DFT results

HfSe3TeZr (space group No. 12)
functional: rVV10
unit cell volume (24 atoms): 663.9 Å³

Li2Se (space group No. 224)
functional: PET-OMAD-S (machine-learned potential)
unit-cell volume (Z = 2): 161.3 Å³
volume per atom: 26.89 Å³